Calculated properties

monoclinic EuSnF₇ in P2₁ was studied in GGA-PBEsol, where its conventional cell volume equals 283.0 Å³ and its number of formula units Z equals 2.
Within MACE-MPA-0 (machine-learned potential), Ta4NbW in P4/mmm is found to have a conventional cell volume of 107.3 Å³ and a number of formula units Z of 1.
Within GGA-PBEsol, orthorhombic MgLaNS in Pmc2₁ is found to have a conventional cell volume (8 atoms) of 154.6 Å³.
monoclinic MgPb₂Sn₃Te₅Se in Cm was studied in PET-MAD-S 1.6 (machine-learned potential), where its conventional cell volume (Z = 2) equals 766.6 Å³.